Computed values

Calculations on LaYOs4P4 (space group P4/mmm) with r²SCAN yield a cell volume V (Z = 1) of 169.4 Å³.